[r²SCAN+rVV10] monoclinic PbSn3S6 (No. 11): mean Bader charge (Pb) = 1.07 e, mean Bader charge (Sn) = 1.47 e, mean Bader charge (S) = -0.91 e
[PET-OMat-S (machine-learned potential)] rhombohedral In2BiSe (No. 166): elastic constant C44 = 15.21 GPa, Poisson's ratio (Hill average) = 0.405, longitudinal speed of sound in a polycrystal = 2.720 km/s, transverse speed of sound in a polycrystal = 1.085 km/s, elastic Debye temperature = 119.4 K
[DFT (r2SCAN)] Ca7Pd2Au2 (Imm2): mean Bader charge (Ca) = 1.28 e, mean Bader charge (Pd) = -2.42 e, mean Bader charge (Au) = -2.05 e
[DFT (PBEsol)] trigonal PtCu2Al2 (No. 156): formation energy = -0.5 eV/atom
[DFT (r2SCAN)] tetragonal MnCo4Ga5 (No. 123): magnetic moment = 0.0 μB/atom
[DFT (r2SCAN)] tetragonal TiNi9Ga2 (No. 123): plasma frequency = 2.80 eV, rms Fermi velocity = 2.23 ×10⁵ m/s, resistivity times mean free path = 17.8 ×10⁻¹⁶ Ω m², lowest plasma frequency = 2.41 eV, highest plasma frequency = 2.97 eV, resistivity times mean free path along best axis = 15.8 ×10⁻¹⁶ Ω m²
[DFT (r2SCAN)] hexagonal Zr4GaAsN2 (No. 187): absorption of a small sphere in water (400 to 700 nm) = 14 μm²/μm³, absorption of a small sphere in water (700 to 1350 nm) = 5.2 μm²/μm³
[hybrid DFT (HSE06)] orthorhombic NbWMo2Si8 (No. 47): density of states within about 0.4 eV of the Fermi level = 0.179 states/eV per atom
[DFT (r2SCAN)] tetragonal Hf4MoIr3 (No. 139): permittivity at 633 nm (ε1) = 8.0, permittivity at 633 nm (ε2) = 22
[r²SCAN+rVV10] GaSnSe (R-3m): nearest neighbours (Ga–Se) = 2.55 Å, nearest neighbours (Ga–Sn) = 2.62 Å
[r²SCAN with HSE06 band edges] tetragonal lithium scandate (No. 141), Zr_Sc (remark: further charges may be stable): zero phonon line (hole capture at charge 0) = 5.11 eV, relaxation energy (hole capture at charge 0) = 1.14 eV, mean phonon energy (hole capture at charge 0) = 67 meV, lower bound on the Huang Rhys factor (hole capture at charge 0) = 17.0, classical barrier to nonradiative capture (hole capture at charge 0) = 3.44 eV, emission peak if radiative (hole capture at charge 0) = 3.96 eV
[PET-OMat-S (machine-learned potential)] monoclinic W2S3 (No. 11), -0.5% equibiaxial strain in (001): volume = 17 Å³/atom